1. bismuth dioxide (BiO2) (C2/c): r²SCAN isochoric heat capacity C_V at T = 50 K 0.59 k_B per atom, isochoric heat capacity C_V at T = 100 K 1.23 k_B per atom, isochoric heat capacity C_V at T = 200 K 2.03 k_B per atom, isochoric heat capacity C_V at T = 298 K 2.44 k_B per atom, isochoric heat capacity C_V at T = 600 K 2.83 k_B per atom, isochoric heat capacity C_V at T = 1000 K 2.93 k_B per atom